Simulation summary

Crystal	Space group	Method	Result
cubic ScAu4Sn	#216	r2SCAN-L	conventional cell volume (Z = 4) 488.7 Å³
Ca2ZnN2	I4/mmm	PBEsol+D3	conventional cell volume (Z = 2) 152.6 Å³
alpha-magnesium bismuthide	#164	DFT-LDA	conventional cell volume 133.4 Å³; number of atoms in the cell 5; volume per atom 26.68 Å³
monoclinic Ta2Nb2Au	#12	vdW-DF3-opt2	conventional cell volume 177.7 Å³; number of atoms in the cell 10
Ba4Cu3Ge20	Pm-3n	DFT-LDA	conventional cell volume (Z = 2) 1160 Å³; volume per atom 21.48 Å³
hexagonal Cs2TiGe3O9	#176	r2SCANh	conventional cell volume 466.8 Å³; number of formula units Z 2; volume per atom 15.56 Å³
tetragonal Ni2Al3	#139	AM05	conventional cell volume (10 atoms) 124.7 Å³
hexagonal VTaCO	#187	BLYP	conventional cell volume (4 atoms) 49.13 Å³
rhombohedral BiI3	R-3	r2SCAN+D4	conventional cell volume (hexagonal axes, 24 atoms) 1060 Å³
rhombohedral Ga8P7As	#146	GGA-PBEsol	conventional cell volume (hexagonal axes) 894.7 Å³; number of formula units Z 3
cubic La3HgBr3	#221	r2SCAN+rVV10	conventional cell volume 236.7 Å³; number of formula units Z 1; volume per atom 33.82 Å³
Be2Sc2Al4O11	C2/c	r²SCAN	conventional cell volume (Z = 4) 697.7 Å³
In2WN2	P63/mmc	r²SCAN	conventional cell volume 153.6 Å³; number of atoms in the cell 10
monoclinic Ta3VMoC5	#8	HSE	conventional cell volume (Z = 2) 209.6 Å³
ErOs2	Fd-3m	PBEsol+U	conventional cell volume (24 atoms) 415.5 Å³
cubic GaAlO3	#221	r²SCAN	conventional cell volume (Z = 1) 47.55 Å³
tetragonal Ti3HfIn2	#123	PET-MAD-S 1.6 (machine-learned potential)	conventional cell volume 117.0 Å³; number of formula units Z 1; volume per atom 19.51 Å³
rhombohedral SrNiCuGe	#160	r²SCAN	conventional cell volume (hexagonal axes, Z = 3) 236.0 Å³; volume per atom 19.67 Å³
zinc-blende CdSe	F-43m	GGA-PBEsol	conventional cell volume 224.0 Å³; number of formula units Z 4
cubic NbFeP	#216	DFT-LDA	conventional cell volume (12 atoms) 162.7 Å³
L12 ThRh3	-	r²SCAN	conventional cell volume 69.20 Å³; number of atoms in the cell 4
trigonal Sn2Pb5Si	#156	PET-MAD-S 1.6 (machine-learned potential)	conventional cell volume 297.2 Å³; number of atoms in the cell 8
trigonal TaMoSe2Te2	#156	PBE+D3(BJ)	conventional cell volume 136.7 Å³; number of atoms in the cell 6
HfTiSi2	P21/m	PET-OMAD-S (machine-learned potential)	conventional cell volume 125.4 Å³; number of formula units Z 2; volume per atom 15.68 Å³
tetragonal Pt4Sn	#87	HSE	conventional cell volume 160.4 Å³; number of formula units Z 2
monoclinic KCuP2O6	#15	r²SCAN	conventional cell volume 576.0 Å³; number of atoms in the cell 40; volume per atom 14.40 Å³
rhombohedral AgRhSe2	#166	MS0	conventional cell volume (hexagonal axes) 232.1 Å³; number of atoms in the cell 12
hexagonal LiBH4 (lithium borohydride)	#186	r²SCAN	conventional cell volume 95.04 Å³; number of atoms in the cell 12
K2CdSn	Cmcm	DFT-LDA	conventional cell volume (Z = 4) 540.6 Å³
monoclinic Al2Se2S	#12	r2SCAN+rVV10	conventional cell volume (20 atoms) 454.0 Å³
tetragonal GaMoO4F	#129	GGA-PBEsol	conventional cell volume 183.4 Å³; number of atoms in the cell 14; volume per atom 13.10 Å³
γ-brass Co2Zn11	-	GGA-PBEsol	conventional cell volume 680.0 Å³; number of formula units Z 4